Simulation summary

With DFT-PBEsol, we obtain for Cd2Zn2S3Te in P3m1 a volume of the unit cell (8 atoms) of 190.7 Å³.